Simulation summary

| Compound | Space group | System | Functional | Result |
|---|---|---|---|---|
| orthorhombic AgLa2FrS4 | Cmcm | - | r2SCAN with spin–orbit coupling | valence-band spin-splitting energy 0.00 meV; valence-band spin-splitting coefficient α 0.00 eV Å; magnitude of the conduction-band spin splitting 0.00 meV; conduction-band spin-splitting constant α 0.00 eV Å |
| orthorhombic TaHf3C4 | Cmmm | - | r2SCAN | L* (CIELAB colour) 67; a* (CIELAB colour) -4; CIE b* -2; C* 4 |
| C26H12Br4FeO2S12 | C2/c | -2% biaxial strain in the (001) plane | r2SCAN | net magnetic moment μ 0.09 μB/atom |
| tetragonal Sr2Ba2P2O | I4/mmm | - | MACE-MPA-0 (machine-learned potential) | minimum optical phonon frequency ω_min at the Γ point (imaginary modes negative) 55.21 cm⁻¹ |